Gd2GaSbO7 (Imma); r2SCAN meta-GGA; lowest optic-mode frequency ω_opt,min: 21 cm⁻¹
TeO2 (tellurium dioxide) (C2/c); DD-RSH-CAM; calculated band gap Eg: 4.6 eV; vs observed: TeO2 (amorphous): optical gap 3.37 eV
ZnGa4As4S (R3m), neutral As vacancy, site 3a at 0 0 0.95, As-rich; r2SCAN meta-GGA (remark: ends as Zn on As's site beside a vacancy of Zn); ΔEf without atomic relaxation: 4.18 eV
V2Se3 (C2/m); r2SCAN+rVV10 shifted to the HSE06 gap; calculated onset–gap separation (E_onset − E_gap): 0.08 eV; direct optical absorption onset E_onset at 10 μm⁻¹: 0.61 eV; α_dir(589 nm): 33 per μm; η_max of an ideal 0.5 μm thick solar cell (direct transitions only): 5.3 %